{"compound": "RbPbNb3WO12", "space_group": "R3m", "method": "r2SCAN, static, by perturbation theory", "powder average of the second-order non-linear coefficient d at zero frequency [pm/V]": 17.74, "max. static d_eff (all polarizations parallel) [pm/V]": 22.92}